According to r2SCAN+SOC, Fe3NiAs4 (Pm) has a spin contribution to the magnetization of 0.19 T. At the DFT (r2SCAN) level, Sr5Pd2Zn5 (C2/m) shows an Im ε_inter at ħω = 3 eV of 5.5 and an Im ε_inter at ħω = 5 eV of 2.9. According to DFT (r2SCAN), Nb7C2 (P-1) has a magnetization M of 0.00 μB per atom. At the r2SCAN+rVV10 level, a Sb5Se(130) slab (Imm2) shows a vacuum work function of 4.33 eV. According to DFT (r2SCAN), AgZn2AlSe4 (I-42m) has a 298 K rms displacement ⟨u_c²⟩^(1/2) of silver atoms of 0.157 Å, a u_rms of Ag perpendicular to c at 298 K of 0.153 Å, a 298 K rms displacement ⟨u_c²⟩^(1/2) of zinc atoms of 0.122 Å, a u_rms of Zn perpendicular to c at 298 K of 0.119 Å, a 298 K rms displacement ⟨u_c²⟩^(1/2) of aluminum atoms of 0.097 Å and a u_rms of Al perpendicular to c at 298 K of 0.103 Å. At the HSE06+D3 level, GeSi2C3 (Cmc21) shows a ΔE_f of -0.13 eV/atom. According to r2SCAN+U, FeAsO4 (P-1) (at 600 kelvin) has a lattice thermal conductivity (k_L) of 4.2 W m⁻¹ K⁻¹, an isotopically pure κ_ph of 4.2 W m⁻¹ K⁻¹, a κ_ph with boundary scattering for 100 nm grains of 3.2 W m⁻¹ K⁻¹, a thermal diffusivity α (lattice only) of 1.5 mm²/s, a volumetric specific heat at constant volume of 2.72 MJ/(m³ K) and a heat-capacity-weighted mean anharmonic linewidth relative to frequency (%) of 3.9. According to DFT (r2SCAN), Y2ScRu (Pnma) has a bulk modulus B of 66 GPa. According to r2SCAN with HSE06 band edges, K on Cs's site in Cs2SO4 (Pnma) (site 4c at 0.01 0.25 0.2, in the growth that favours it most) has an energy of defect formation with the Fermi level at the gap centre of 0.21 eV. At the PBEsol+DMFT level, RuPt (P4/mmm) shows a largest long-lived d-shell local moment in the paramagnetic state of 0.232 μB, a largest instantaneous d-shell magnetic moment of 1.608 μB and an effective mass enhancement of 1.193. According to DFT (r2SCAN), Ca2Mg3Pd2 (C2/m) has an elastic stiffness constant C11 of 71.5 GPa, an elastic stiffness constant C12 of 34.8 GPa, an elastic stiffness constant C13 of 30.3 GPa, an elastic stiffness constant C22 of 76.0 GPa, an elastic stiffness constant C23 of 49.4 GPa and an elastic stiffness constant C33 of 77.4 GPa. According to DFT (r2SCAN), Zr6InGa3 (Cmcm) has an antiferromagnetic ordering temperature of 320 K, a T_ord (mean field) of 390 K, a magnon bandwidth of 184 meV and a fastest spin-wave speed of 52 km/s. According to r2SCAN+rVV10, MgHg3Te4 (P-43m) has a first-order pressure coefficient of the electronic gap of 73.8 meV/GPa, a calculated dE_g/d ln V of -3.09 eV, a calculated slope of the minimum direct gap vs. ln(V/V_0) of -3.09 eV and a bulk modulus of 41.8 GPa. At the DFT (r2SCAN) level, LiTmSn (P63mc) shows a partial DOS of Tm 5d states at E_F per eV and Tm atom of 0.39, a partial DOS of Sn 5s states at E_F per eV and Sn atom of 0.002 and a partial DOS of Sn 5p states at E_F per eV and Sn atom of 0.083. At the DFT (r2SCAN) level, MgZn4Se5 (P3m1) shows a crystal density of 4.82 g/cc, a decomposition energy (negative if stable) of 14 meV/atom and a crystal binding energy relative to isolated atoms of 2.99 eV/atom. At the DFT (r2SCAN) level, Ti4ZnSbN2 (P-6m2) shows an average volume of titanium atoms by Bader partitioning of 10.0 Å3, an average volume of zinc atoms by Bader partitioning of 21.9 Å3, an average volume of antimony atoms by Bader partitioning of 24.3 Å3 and an average volume of nitrogen atoms by Bader partitioning of 12.0 Å3. At the DFT (r2SCAN) level, a Ti6N5(11-22) slab (P63/mcm) shows a vacuum work function of 3.48 eV. According to DFT (r2SCAN), Zr3Se (P42/n) has a volume per atom of 20.6 Å3/atom. According to hybrid DFT (HSE06), CuH3IO6·H2O (P212121) has a calculated band gap of 3.85 eV. According to MACE-MPA-0 (machine-learned potential), Hg7Se6Te (R3m) has a minimum optical phonon frequency ω_min at the Γ point (imaginary modes negative) of 14.48 cm-1. At the r2SCAN+rVV10 level, a-Hf25.5Si3Zr3Ta1.7O66.9 (remark: a learned potential made the glass; this method failed its lab check; its conductivities tend to be low) shows a thermal conductivity (Allen-Feldman, 300 K) of 0.842 W m⁻¹ K⁻¹ and a thermal diffusivity coefficient at 300 K of 0.331 mm²/s. According to r2SCAN+rVV10, BaSrMgSbAs (Cmc21) has an effective mass of holes in the a direction of 0.25 mₑ, a hole effective mass along c of 1.6 mₑ and a b-axis hole mass m_h,b of 2.3 mₑ. At the DFT (r2SCAN) level, GdMgPt (P-62m) shows a bulk modulus B of 88 GPa. At the DFT (r2SCAN) level, KIrF5 (C2/c) shows an E above hull of 0.0 meV/atom, a crystal binding energy relative to isolated atoms of 3.92 eV/atom, a crystal density of 5.07 g/cc, a heat of formation with spin-orbit effects included of -2.171 eV/atom and an E_coh (SOC) of 3.83 eV/atom. At the DFT (r2SCAN) level, Ca3Zn2In (P4/mmm) shows a plasma energy ħω_p of 5.83 eV, a Fermi velocity v_F (rms) of 8.16 ×10⁵ m/s, a figure of merit ρ_0λ of 12.3 ×10⁻¹⁶ Ω m², a lowest plasma frequency ω_p of 5.21 eV, a maximum plasma frequency of 6.12 eV and a resistivity scaling figure of merit ρλ for the best axis of 11.1 ×10⁻¹⁶ Ω m². At the HISS level, CaIr2SiGe (I4mm) shows a volume per atom of 17.0 Å3/atom. At the HSEsol level, AgHg2AlTe4 (I-42m) shows a magnetization M of 0.00 μB per atom. According to Stillinger-Weber (force field), Cd3ZnSTe3 (P3m1) has a G_VRH of 23.00 GPa, a Young's modulus E in the Hill approximation of 59.61 GPa, an elastic stiffness c11 of 81.71 GPa, an elastic stiffness c12 of 34.23 GPa, an elastic stiffness c13 of 30.57 GPa and an elastic stiffness c33 of 83.95 GPa. At the DFT (r2SCAN) level, Co2Ga5 (P63/mmc) shows a C_abs/V of a small sphere in water (400–700 nm) of 9.5 μm²/μm³ and a C_abs/V of a small sphere in water (700–1350 nm) of 4.3 μm²/μm³. According to r2SCAN+U, In3VO7 (P21/c) has a calculated smallest direct band-gap energy E_g,dir of 2.22 eV. According to hybrid DFT (HSE06), CdFe2I2Br6 (P-3) has a calculated band gap of 1.99 eV. At the r2SCAN+rVV10 level, (As4SeS2)(As4S3) (P1) shows a magnetization M of 0.00 μB per atom.